When As$_{4}$Ta$_{3}$W (Cm) is calculated with PBEsol, the unit cell volume (Z = 4) is 545.7 Å³.
We ran r2SCAN on NSc$_{2}$Si$_{2}$Y$_{2}$ (I4/mmm) and found that its unit cell volume is 276.5 Å³ and its number of formula units Z is 2.
We ran PBE on NiPd (P$\bar{3}$m1) and found that its unit cell volume (Z = 3) is 79.90 Å³.
When B11 ZrAg (P4/nmm) is calculated with MEAM (force field), the volume of the conventional unit cell is 79.85 Å³, the number of formula units Z is 2 and the volume per atom is 19.96 Å³.